| Compound | Symmetry | Theory | Wire-grid PER at 193 nm [dB] | Wire grid polarizer transmission (193 nm) [%] |
|---|---|---|---|---|
| orthorhombic barium strontium gold nitride (BaSrAuN) | Cmcm | Meep, on r2SCAN with the gap of HSE06 | 12.5 | 28 |